{"compound": "wurtzite-derived Zn2PN3", "method": "r2SCANh", "cell volume (24 atoms) [Å³]": 249.4}
{"compound": "MoFe6Al5", "space_group": "Immm", "method": "r2SCAN meta-GGA", "unit cell volume [Å³]": 304.3, "number of formula units Z": 2}